DFT results

DFT-r2SCAN run on monoclinic HfTi2Ni2Pd2As4 in Pm finished: unit cell volume = 176.9 Å³, number of formula units Z = 1, volume per atom = 16.08 Å³
DFT-r2SCAN run on GdPdH4 in Cmcm finished: unit cell volume (24 atoms) = 229.7 Å³
PET-OMAD-S (machine-learned potential) run on ScBa2TaO6 in Amm2 (remark: doubtful) finished: volume of the unit cell = 276.2 Å³, number of formula units Z = 2
PET-MAD-S 1.6 (machine-learned potential) run on hcp lithium metal in P6_3/mmc finished: unit cell volume (2 atoms) = 42.27 Å³
DFT-r2SCAN run on Pb6SiO8 in P63mc finished: conventional cell volume (30 atoms) = 601.2 Å³
DFT (LDA) run on Hg2ZnTe3 in P-3m1 finished: unit cell volume = 151.5 Å³, number of atoms in the cell = 6
DFT (LDA) run on monoclinic Ba2AlSiP in P2_1/m finished: volume of the unit cell (10 atoms) = 301.9 Å³
PET-OMat-S (machine-learned potential) run on cubic W (tungsten) in Pm-3n finished: volume of the unit cell (8 atoms) = 131.4 Å³
r2SCAN+rVV10 run on Zn(OH)2 in P212121 finished: conventional cell volume (20 atoms) = 205.8 Å³, volume per atom = 10.29 Å³
PET-MAD-S 1.6 (machine-learned potential) run on tetragonal Ca2MoWO8 (calcium molybdenum tungsten oxide) in I-4 finished: unit cell volume = 312.2 Å³, number of formula units Z = 2
DFT-r2SCAN run on monoclinic HfTi5Mo2Ga4 intermetallic in C2/m finished: volume of the unit cell = 385.7 Å³, number of formula units Z = 2
DFT-PBE run on cubic Ti3Pb intermetallic in Pm-3m finished: volume of the unit cell = 74.88 Å³, number of formula units Z = 1
r2SCAN+D4 run on rhombohedral Ag3BiS3 (silver bismuth sulfide) in R-3 finished: cell volume V (hexagonal axes, Z = 6) = 1016 Å³
r2SCAN+U run on monoclinic SrCeV2O8 (strontium cerium vanadium oxide) in P2_1/c finished: conventional cell volume (48 atoms) = 643.2 Å³
rVV10 run on trigonal VPtTe4 (vanadium platinum telluride) in P-3m1 finished: unit cell volume (Z = 1) = 162.6 Å³, volume per atom = 27.10 Å³
DFT-r2SCAN run on pyrochlore Er2V2O7 finished: volume of the conventional unit cell (Z = 8) = 978.6 Å³
SevenNet-l3i5 (machine-learned potential) run on MnCo7 in P4/mmm finished: conventional cell volume = 88.66 Å³, number of formula units Z = 1
SevenNet-l3i5 (machine-learned potential) run on rhombohedral InAlNSb in R3m finished: cell volume (hexagonal axes) = 267.4 Å³, number of atoms in the cell = 12
r2SCAN+D4 run on ZrSe3 in P21/m finished: volume of the conventional unit cell (Z = 2) = 194.8 Å³
DFT-r2SCAN run on SrZrAs2O8 in C2/m finished: unit cell volume (Z = 2) = 359.8 Å³
DFT-r2SCAN run on monoclinic Ca2SiB2O7 in C2/c finished: unit cell volume (48 atoms) = 484.3 Å³, volume per atom = 10.09 Å³
DFT-r2SCAN run on hexagonal LiAgGa intermetallic in P6_3/mmc finished: cell volume V = 98.10 Å³, number of formula units Z = 2, volume per atom = 16.35 Å³
DFT-r2SCAN run on orthorhombic Cs3Au2Br (cesium gold bromide) in Immm finished: cell volume V = 581.6 Å³, number of formula units Z = 2
HISS run on monoclinic CaCoS2O8 in C2/m finished: unit cell volume = 298.3 Å³, number of formula units Z = 2, volume per atom = 12.43 Å³
DFT-r2SCAN run on VCo2B4 in Immm finished: volume of the unit cell (14 atoms) = 107.4 Å³, volume per atom = 7.670 Å³
DFT-r2SCAN run on tetragonal YIr4Sn6 intermetallic in I-42m finished: unit cell volume = 472.3 Å³, number of atoms in the cell = 22
DFT-PBEsol run on rhombohedral ordered HgS0.5Se0.5 in R-3m finished: volume of the unit cell (hexagonal axes, 12 atoms) = 259.8 Å³
DFT-r2SCAN run on monoclinic La2AgP2O in C2/m finished: unit cell volume (24 atoms) = 509.2 Å³
MACE-MPA-0 (machine-learned potential) run on orthorhombic BaBiO2I in Cmcm finished: volume of the conventional unit cell = 524.8 Å³, number of formula units Z = 4
DFT (LDA) run on HfTaWMo in Cmm2 finished: volume of the unit cell = 133.1 Å³, number of atoms in the cell = 8
DFT-r2SCAN run on monoclinic Cs2TlGaTe4 (cesium thallium gallium telluride) in C2/c finished: cell volume (64 atoms) = 2762 Å³, volume per atom = 43.15 Å³
DFT-HSE06 run on Li2SrGeO4 in Ama2 finished: conventional cell volume = 385.0 Å³, number of atoms in the cell = 32, volume per atom = 12.03 Å³